Calculated properties

Q: What does r2SCAN+rVV10 give for GeI2La2 (#166) (temp. 300 K)?
A: The frequency below which heat is carried in 100 nm grains (50%) is 47 cm-1 and the frequency below which heat is carried in 100 nm grains (90%) is 125 cm-1.

Task: estimate the r2SCAN+U result for CrGe2NaO6 (#15) (temp. 600 K).
Answer: frequency below which heat is carried in 100 nm grains (50%) 78 cm-1 and frequency below which heat is carried in 100 nm grains (90%) 328 cm-1

Task: estimate the r2SCAN+U result for KMnNaO2 (#66) (temp. 300 K).
Answer: frequency below which heat is carried in 100 nm grains (50%) 84 cm-1 and frequency below which heat is carried in 100 nm grains (90%) 282 cm-1

Task: estimate the r2SCAN+U result for AgMnO2 (#12) (temp. 600 K).
Answer: frequency below which heat is carried in 100 nm grains (50%) 117 cm-1 and frequency below which heat is carried in 100 nm grains (90%) 359 cm-1

Q: What does r2SCAN+rVV10 give for ordered CdSe0.5S0.5 (#115) (temp. 300 K)?
A: The frequency below which heat is carried in 100 nm grains (50%) is 38 cm-1 and the frequency below which heat is carried in 100 nm grains (90%) is 101 cm-1.

Task: estimate the r²SCAN result for CaCu2O4 (#88) (temp. 300 K).
Answer: frequency below which heat is carried in 100 nm grains (50%) 103 cm-1 and frequency below which heat is carried in 100 nm grains (90%) 212 cm-1

Q: What does r2SCAN+U give for YFeW2O8 (P-1) (at 600 K)?
A: The frequency below which heat is carried in 100 nm grains (50%) is 61 cm-1 and the frequency below which heat is carried in 100 nm grains (90%) is 407 cm-1.

Q: What does r²SCAN give for BaGe4Rh2S6 (#61) (temp. 300 K)?
A: The frequency below which heat is carried in 100 nm grains (50%) is 62 cm-1 and the frequency below which heat is carried in 100 nm grains (90%) is 121 cm-1.

Task: estimate the r2SCAN+rVV10 result for AgGeLa3Te7 (#173) (temp. 300 K).
Answer: frequency below which heat is carried in 100 nm grains (50%) 28 cm-1 and frequency below which heat is carried in 100 nm grains (90%) 77 cm-1

Q: What does r²SCAN give for BaDy2CuO5 (Pnma) (at 600 K)?
A: The frequency below which heat is carried in 100 nm grains (50%) is 56 cm-1 and the frequency below which heat is carried in 100 nm grains (90%) is 186 cm-1.

Task: estimate the r2SCAN+rVV10 result for Cl2NiO8 (#148) (temp. 300 K).
Answer: frequency below which heat is carried in 100 nm grains (90%) 198 cm-1

Task: estimate the r²SCAN result for CuPSe (Pnma) (at 300 K).
Answer: frequency below which heat is carried in 100 nm grains (50%) 65 cm-1 and frequency below which heat is carried in 100 nm grains (90%) 150 cm-1

Q: What does r2SCAN+U give for As2O7V (#4) (temp. 300 K)?
A: The frequency below which heat is carried in 100 nm grains (50%) is 68 cm-1 and the frequency below which heat is carried in 100 nm grains (90%) is 268 cm-1.

Task: estimate the r2SCAN+U result for CrIrO6Sn (#102) (temp. 300 K).
Answer: frequency below which heat is carried in 100 nm grains (50%) 108 cm-1 and frequency below which heat is carried in 100 nm grains (90%) 223 cm-1

Q: What does r2SCAN+U give for inverse spinel Mn2NiO4 (#74) (temp. 300 K)?
A: The frequency below which heat is carried in 100 nm grains (50%) is 104 cm-1 and the frequency below which heat is carried in 100 nm grains (90%) is 307 cm-1.

Task: estimate the r2SCAN+U result for Ge2MgMnO6 (#15) (temp. 300 K).
Answer: frequency below which heat is carried in 100 nm grains (50%) 89 cm-1 and frequency below which heat is carried in 100 nm grains (90%) 251 cm-1

Q: What does r²SCAN give for O2S2SnSr2 (#12) (temp. 600 K)?
A: The frequency below which heat is carried in 100 nm grains (50%) is 61 cm-1 and the frequency below which heat is carried in 100 nm grains (90%) is 261 cm-1.

Q: What does r²SCAN give for AsO4Tb (#141) (temp. 300 K)?
A: The frequency below which heat is carried in 100 nm grains (50%) is 82 cm-1 and the frequency below which heat is carried in 100 nm grains (90%) is 203 cm-1.

Q: What does r²SCAN give for BeCdS2 (#26) (temp. 300 K)?
A: The frequency below which heat is carried in 100 nm grains (50%) is 68 cm-1 and the frequency below which heat is carried in 100 nm grains (90%) is 240 cm-1.

Task: estimate the r2SCAN+U result for pyroxene Ge2NaO6V (temp. 300 K).
Answer: frequency below which heat is carried in 100 nm grains (50%) 90 cm-1 and frequency below which heat is carried in 100 nm grains (90%) 238 cm-1

Task: estimate the r²SCAN result for Co5MnSe8 (F-43m) (at 300 K).
Answer: frequency below which heat is carried in 100 nm grains (50%) 69 cm-1 and frequency below which heat is carried in 100 nm grains (90%) 156 cm-1

Task: estimate the r²SCAN result for AgHfO7Si2 (#5) (temp. 300 K).
Answer: frequency below which heat is carried in 100 nm grains (50%) 85 cm-1 and frequency below which heat is carried in 100 nm grains (90%) 306 cm-1

Task: estimate the r2SCAN+rVV10 result for ordered W0.75Mo0.25SeS (#187) (temp. 300 K).
Answer: frequency below which heat is carried in 100 nm grains (50%) 101 cm-1 and frequency below which heat is carried in 100 nm grains (90%) 144 cm-1

Q: What does r2SCAN+U give for As3FeO9 (#9) (temp. 300 K)?
A: The frequency below which heat is carried in 100 nm grains (50%) is 47 cm-1 and the frequency below which heat is carried in 100 nm grains (90%) is 171 cm-1.

Q: What does r²SCAN give for HHoO (#216) (temp. 300 K)?
A: The frequency below which heat is carried in 100 nm grains (50%) is 114 cm-1 and the frequency below which heat is carried in 100 nm grains (90%) is 180 cm-1.

Task: estimate the r2SCAN+U result for CrO8RbS2 (#147) (temp. 300 K).
Answer: frequency below which heat is carried in 100 nm grains (90%) 349 cm-1

Task: estimate the r2SCAN+rVV10 result for CaSe6Sr5 (#12) (temp. 300 K).
Answer: frequency below which heat is carried in 100 nm grains (50%) 76 cm-1 and frequency below which heat is carried in 100 nm grains (90%) 123 cm-1

Task: estimate the r2SCAN+rVV10 result for Al2MgS2Se2 (#166) (temp. 300 K).
Answer: frequency below which heat is carried in 100 nm grains (50%) 91 cm-1 and frequency below which heat is carried in 100 nm grains (90%) 142 cm-1

Task: estimate the r²SCAN result for M'-fergusonite ErO4Ta (temp. 600 K).
Answer: frequency below which heat is carried in 100 nm grains (50%) 83 cm-1 and frequency below which heat is carried in 100 nm grains (90%) 466 cm-1

Q: What does r²SCAN give for Rb2NaRhH6 (P-3m1) (at 300 K)?
A: The frequency below which heat is carried in 100 nm grains (50%) is 50 cm-1 and the frequency below which heat is carried in 100 nm grains (90%) is 129 cm-1.

Q: What does r²SCAN give for LaLiO4Ti (#129) (temp. 600 K)?
A: The frequency below which heat is carried in 100 nm grains (50%) is 133 cm-1 and the frequency below which heat is carried in 100 nm grains (90%) is 414 cm-1.

Task: estimate the r2SCAN+U result for double perovskite Ca2NiO6W (temp. 300 K).
Answer: frequency below which heat is carried in 100 nm grains (50%) 81 cm-1 and frequency below which heat is carried in 100 nm grains (90%) 250 cm-1